DFT results

DFT-r2SCAN predicts that Pb2Cu2F15 (P321, trigonal) has a net magnetization of 0.00 Bohr magnetons per atom. r2SCAN+rVV10 predicts that KAcPo2 (I41/amd, tetragonal) has a net magnetization of 0.00 Bohr magnetons per atom.